{"formula": "Ta₂V₀.₇₅Mg₀.₂₅O₆", "sg": "P4₂/mnm, no. 136", "case": "random solid solution", "xc": "DFT-HSE06", "computed band gap [eV]": 1.58}
{"formula": "BaIrSnGe", "sg": "P4/nmm, no. 129", "xc": "DFT-r2SCAN", "unscreened plasma energy of free electrons [eV]": 4.92, "least unscreened plasma energy over polarisations [eV]": 1.40, "lowest plasmon [eV]": 11.55, "plasmonic quality −ε1/ε2 at 633 nm": 0.37, "sunlight absorbed by an opaque piece [%]": 46, "daylight through a 10 nm film [%]": 37}
{"formula": "SrRhAs₂", "sg": "Imm2, no. 44", "xc": "DFT-r2SCAN", "electrons per atom (filled shells, Rh 4d)": 8.2, "band centre from the Fermi level (filled shells, Rh 4d) [eV]": -3.39, "electrons per atom (filled shells, As 4s)": 1.7, "band centre from the Fermi level (filled shells, As 4s) [eV]": -11.43, "electrons per atom (filled shells, As 4p)": 3.8, "band centre from the Fermi level (filled shells, As 4p) [eV]": -3.54}
{"formula": "Pnma LaLuO₃(001)/P6₃22 CaTa₄O₁₁(101̄2)", "xc": "r2SCAN+rVV10 with HSE06 band edges", "valence offset (film less substrate) [eV]": 0.294, "conduction offset (film less substrate) [eV]": 1.90}